We ran r²SCAN on Cs2MnF5 in P4/mmm and found that its total spin moment is 0.00 μB/formula unit. When CaLaRu2O6 in Fm-3m is calculated with PBE (remark: another spin order may be lower), the total spin moment is 2.84 μB per formula unit.